Calculated properties

NiV9O15 (01-2) surface in P-1 by RPBE → adsorption energy of CO by RPBE -1.505 eV